DFT results

Zr₆C₅ [No. 15] | DFT-r2SCAN | density of states at the Fermi level 0.26 per eV per atom
C₁₁H₅N₃O₄ [No. 2] | r²SCAN+rVV10 shifted to the HSE06 gap | refractive index n at 33° from [010] (λ = 589 nm) 1.56 | refractive index at 589 nm for light polarized at 28° to a 2.27 | refractive index (589 nm, 42° from c) 2.73
Al₃BC [No. 194] | DFT-r2SCAN | m_e* in the ab plane 0.23 m0 | conduction-band effective mass along c 0.46 m0
(001) Dy₂Ru₂Sn surface [No. 71] | DFT-r2SCAN (remark: on (001), next to Dy and Ru) | r2SCAN dissociative adsorption energy of N₂ (adjacent fragments) -3.17 eV
Sr₃Al₄O₉ [No. 2] | DFT-r2SCAN | fixed-lattice dE_CBM/dT at 300 K -0.37 meV/K | zero-point renormalization of the conduction band minimum at fixed lattice parameters -187 meV | CBM renormalization at 300 K without thermal expansion -251 meV
ordered AgAlTe₁.₅Se₀.₅ [No. 5] | r²SCAN+rVV10 | mean atomic volume 28.7 Å³/atom
LaBr2Cl [P21/m] | r²SCAN+rVV10 | mean atomic volume 29.2 Å³/atom
Ce₄N₂S₃ [No. 12] | DFT-r2SCAN | heat of formation -2.16 eV/atom